## Y3Fe3Sn [Cmcm]
DFT (r2SCAN) results
remark: doubtful
volume of the conventional unit cell (Z = 4): 607.9 Å³

## InMo(BO$_{3}$)$_{2}$ [No. 148]
r2SCAN+U results
unit cell volume (hexagonal axes): 310.2 Å³
number of atoms in the cell: 30

## CaCu$_{2}$O$_{2}$ [No. 141]
DFT (r2SCAN) results
volume of the unit cell (20 atoms): 261.2 Å³

## Cr$_{2}$Ru [No. 227]
DFT (LDA) results
conventional cell volume (24 atoms): 279.1 Å³

## ScPb$_{2}$NbO$_{6}$ [No. 38]
MACE-MPA-0 (machine-learned potential) results
cell volume V (Z = 2): 290.8 Å³
volume per atom: 14.54 Å³

## ordered Cd$_{0.5}$Zn$_{0.5}$Te [No. 8]
DFT (r2SCAN) results
cell volume (16 atoms): 508.9 Å³

## Li3ZnAlS4 [Pc]
r2SCANh results
cell volume (18 atoms): 331.7 Å³

## ZnInGaTe$_{4}$ [No. 82]
WC results
cell volume V (14 atoms): 431.7 Å³

## ScSbTe$_{3}$ [No. 62]
r2SCAN+rVV10 results
cell volume V: 649.0 Å³
number of formula units Z: 4
volume per atom: 32.45 Å³

## MnPd$_{2}$Co$_{3}$ [No. 12]
MACE-MPA-0 (machine-learned potential) results
volume of the unit cell: 155.8 Å³
number of atoms in the cell: 12
volume per atom: 12.98 Å³

## NaIn$_{3}$P$_{2}$Te$_{2}$ [No. 115]
PET-OMAD-S (machine-learned potential) results
volume of the unit cell: 247.7 Å³
number of formula units Z: 1
volume per atom: 30.96 Å³

## InS [No. 194]
SevenNet-0+D3(BJ) (machine-learned potential) results
unit cell volume: 210.5 Å³
number of atoms in the cell: 8

## Li$_{2}$Pr$_{2}$Ge$_{3}$ [No. 63]
DFT (r2SCAN) results
cell volume V (28 atoms): 587.7 Å³

## MgLaCu2P2 [P-3m1]
N12 results
remark: doubtful: it relaxed to a cell whose proportions differ from the given one's by over 8%
unit cell volume: 97.07 Å³
number of formula units Z: 1

## NiSi$_{2}$ [No. 225]
GFN1-xTB (tight binding) results
unit cell volume: 179.6 Å³
number of formula units Z: 4

## alpha-Sc
revPBE+D3 results
conventional cell volume: 46.24 Å³
number of atoms in the cell: 2